First-principles data

## ZnCr2O2(PO4)2 [P21/c], double counting: following, kelvin: 600
PBEsol+DMFT at 600 K results
proportion of states on the magnetic ions at that gap's poorer edge: 0.00 %